Compound  Space group  Theory  Unit cell volume [Å³]  Number of atoms in the cell
Al4P3As  Amm2  GFN1-xTB (tight binding)  342.9  16